According to DFT (r2SCAN), Y2IrAl4Ge2 [No. 139] has an electron–phonon coupling constant λ of 0.23, a proportion of the total e-ph coupling strength λ carried by the three lowest-lying branches of 17 %, a T_c of 0.00 K, a superconducting critical temperature T_c (anisotropic calculation) of 0.00 K, an electronic heat capacity coefficient renormalised by electron-phonon coupling of 5.6 mJ/(K² mol of formula units) and a density of states at the Fermi level for both spins of 0.22 per eV per atom. According to DFT (r2SCAN), Ho2Mo2C3 [No. 12] has an electron–phonon coupling constant λ of 0.47, a proportion of the total e-ph coupling strength λ carried by the three lowest-lying branches of 21 %, a superconducting transition temperature neglecting 4f magnetic moments of 1.3 K, an anisotropic superconducting T_c neglecting 4f magnetic moments of 1.8 K, a McMillan estimate of T_c with the 4f electrons treated as non-magnetic of 1.7 K and a superconducting T_c^AD with 4f magnetism ignored of 1.8 K.